First-principles data

r2SCAN+rVV10 predicts that the (11-1) face of C2O4Sn [#15] (SnO-terminated, with O beneath) has an average surface stress (f_xx + f_yy)/2 (positive in tension) of 0.1 N/m.

TASK predicts that Ca2GaSe4 [#14] has a calculated E_g^dir of 1.912 eV.

HSE06 + spin-orbit coupling gives p-type carriers in ordered Hf0.5Ti0.5O2 [#88] an absolute Seebeck coefficient S(T = 600 K) at doping level N = 1e+18 cm⁻³ of 776 uV/K, an absolute Seebeck coefficient S(T = 600 K) at doping level N = 1e+19 cm⁻³ of 578 uV/K, an absolute Seebeck coefficient S(T = 600 K) at doping level N = 1e+20 cm⁻³ of 382 uV/K and an absolute Seebeck coefficient S(T = 600 K) at doping level N = 1e+21 cm⁻³ of 204 uV/K.

r2SCAN predicts that BiInO6Ta [#102] has a density of states at the Fermi level of 0.19 per eV per atom.

HSE06 gives H2Li2SSe [#6] a calculated bandgap of 4.2 eV.

HSE06 gives the complex formed by Ba on the Hf site and Lu on the Hf site in monoclinic HfO2 [#14] an E_b (> 0 is attractive) for E_F at midgap of -0.32 eV and an E_b (> 0 is attractive) for E_F at the CBM of -0.32 eV.

r2SCAN predicts that PSeU [#129] has a ρλ along the worst axis of 332 ×10⁻¹⁶ Ω m² and a degree of spin polarization of the current of -79 %.

HSE06 + spin-orbit coupling predicts that holes in Zr2InC MAX phase [P63/mmc] has a maximum power factor per unit relaxation time (PF/τ) at 900 K of 3.5 ×10¹⁰ W/(m K² s).